Calculated properties

- orthorhombic Sc$_5$Ga$_3$N$_8$ (space group Cmm2, no. 35): r²SCAN conventional cell volume (32 atoms) 344.1 Å³
- tetragonal InB$_2$AlN$_4$ (space group P$\bar{4}$m2, no. 115): r²SCAN unit-cell volume 72.17 Å³, number of atoms in the cell 8
- alpha-BaZn$_2$As$_2$ (space group Pnma, no. 62): HSEsol cell volume V 451.0 Å³, number of formula units Z 4, volume per atom 22.55 Å³
- monoclinic RhPt$_5$ (space group P2/m, no. 10): r2SCAN+D3(BJ)-ATM unit cell volume (6 atoms) 89.73 Å³, volume per atom 14.96 Å³
- hexagonal close-packed Ni: MEAM (force field) unit-cell volume 21.87 Å³, number of atoms in the cell 2, volume per atom 10.94 Å³
- tetragonal Li$_2$CaSiO$_4$ (space group I$\bar{4}$2m, no. 121): GGA-PBE unit cell volume 169.6 Å³, number of formula units Z 2
- trigonal TiSn$_2$Pt$_2$Te$_{10}$ (space group P3m1, no. 156): rev-vdW-DF2 unit-cell volume (15 atoms) 420.3 Å³
- thortveitite-type Sc2Ge2O7 (space group C2/m): rigid-ion Morse (force field) volume of the conventional unit cell (22 atoms) 276.9 Å³, volume per atom 12.58 Å³
- tetragonal Cs$_2$NaAlBrF$_5$ (space group I4mm, no. 107): GGA-PBEsol unit cell volume (20 atoms) 406.9 Å³
- MgZn2O3 (space group R3): GGA-PBE unit cell volume (hexagonal axes) 443.5 Å³, number of formula units Z 6
- tetragonal SnGe$_2$Te$_3$ (space group P4/mmm, no. 123): GGA-PBE unit-cell volume 353.2 Å³, number of formula units Z 2, volume per atom 29.44 Å³
- hexagonal YSiGe (space group P6$_3$/mmc, no. 194): HSE cell volume 122.2 Å³, number of atoms in the cell 6
- tetragonal Li$_2$MoF$_6$ (space group P4$_2$/mnm, no. 136): PET-OMat-S+D3(BJ) (machine-learned potential) conventional cell volume 203.8 Å³, number of formula units Z 2
- trigonal Cr$_2$Mn$_3$Ga (space group P$\bar{3}$m1, no. 164): r²SCAN conventional cell volume 86.10 Å³, number of formula units Z 1, volume per atom 14.35 Å³
- hexagonal AuBeSb (space group P6$_3$mc, no. 186): PBEsol+D3(BJ) unit cell volume (Z = 2) 111.9 Å³, volume per atom 18.65 Å³
- orthorhombic SnGeSe$_2$ (space group Pmc2$_1$, no. 26): rev-vdW-DF2 cell volume 202.6 Å³, number of formula units Z 2, volume per atom 25.33 Å³